compound, symmetry, system, method, remark, E_vac − EF [eV], expt.
InPdHo, P-62m, "(11-21) surface, PdIn-terminated, with Ho beneath", r2SCAN, -, 4.09, -
Ga8Cu2Sr, I4/mmm, (001) surface, r2SCAN, -, 2.76, -
Sb4P6Se18, P2_1/c, "(100) surface, terminated by 2 Se, with Se beneath", r2SCAN+rVV10, -, 5.26, -
Hf2GeSiTe2, Pccm, (010) surface, r2SCAN, -, 4.76, -
Sr2Bi2Ti2OF2, I4/mmm, "(001) surface, ending in half a plane of Sr over Bi", r2SCAN, -, 1.65, -
Pd2MgLa2, P4/mbm, "(100) surface, Pd-terminated, with La beneath", r2SCAN, -, 3.07, -
Rh2Pt, I4/mmm, "(100) surface, 5.4 Å film", r2SCAN+SOC, -, 4.95, -
Ag2CaBaAs2, P-3m1, "(0001) surface, terminated by half a layer of Ba, with As beneath", r2SCAN+rVV10, "The ionisation energy lies outside the usual range, so it may be wrong", 1.73, -
Rh5VMg2B2, P4/mbm, "(100) surface, Mg-terminated, with Rh beneath", r2SCAN, -, 4.17, -
Ir3Co2, R-3m, "(01-12) surface, terminated by half a layer of Ir, with Co, Ir and Ir beneath", r2SCAN, -, 5.10, -
CuCoMg4La2, Amm2, "(102) surface, terminated by half a layer of La, with Mg beneath", r2SCAN, -, 3.11, -
Ru3Cr, P6_3/mmc, (20-21) surface, r2SCAN, -, 4.69, -
Au3SrBa4, Cc, "(132) surface, Au3SrBa4-terminated, with Au3SrBa4 beneath", r2SCAN, -, 2.50, -
Cu2Te, C2/m, "(001) surface, ending in Te over Cu", r2SCAN+rVV10, -, 4.41, -
Zn4Ca3Si4, Immm, "(001) surface, Zn-terminated, with Si beneath", r2SCAN, -, 3.66, -
In2PdSr2, -, "slab model of the (001) surface, thickness: approx. 11 Å, indexing: ordered cell, substitution: Al for outermost In", HSE06, -, 2.92, -
ordered Ta0.2Nb0.8C, Immm, "(011) surface, terminated by half a layer of Nb, with C and Ta beneath", r2SCAN, -, 3.07, -
AlIr4Sc3, Pmmm, (112) surface, r2SCAN, -, 4.31, -
MgCa4, P-42_1c, "(001) surface, 7.7 Å slab", PBEsol, "doubtful: the k-mesh, or the interpolation on it, may be too coarse", 2.75, -
rutile chromium(IV) oxide, P4_2/mnm, "(100) surface, 4.4 Å slab", rev-vdW-DF2+U, -, 6.68, -
CuVTi, P4/nmm, (102) surface, r2SCAN, -, 3.88, -
Al3Co2La3, C2/m, "(20-1) surface, terminated by half a layer of La, with La and Al beneath", r2SCAN, -, 2.59, -
D023 zirconium trialuminide, I4/mmm, (116) surface, r2SCAN, -, 4.16, "ZrAl3 (phase not stated): work function = 3.31 eV (1400 K, approximate)"
AlY5Te4, I4/m, "(110) surface, Te-terminated, with Y and Te beneath", r2SCAN+rVV10, -, 3.04, -
RuAg2Br6, R-3, "two-dimensional (2D) nanosheet, thickness of 2 layers", rVV10, -, 6.20, -
FeNb8, R-3, (2-1-13) surface, r2SCAN+rVV10, -, 4.57, -
CuAg2AsSe4, I-4, "(110) surface, terminated by half a layer of Se, with Se and AgCu beneath", r2SCAN+rVV10, -, 5.43, -
Al3NiSc3Si2, -, "slab model of the (10-10) surface, thickness: approx. 11 Å, indexing: ordered cell, substitution: Mg for outermost Sc", LDA, -, 4.08, -
Al5Fe6Nb, Immm, "(100) surface, Al5Fe6Nb-terminated, with Al5Fe6Nb beneath", r2SCAN, -, 4.69, -
ZrIr6Al5, Cmmm, "(010) surface, 12.5 Å film", LDA, -, 5.07, -
Pt2Ti, Immm, (015) surface, r2SCAN, -, 4.84, -
Al2CaGe2, P-3m1, "(0001) surface, Al-terminated, with Ge beneath", r2SCAN, -, 4.19, -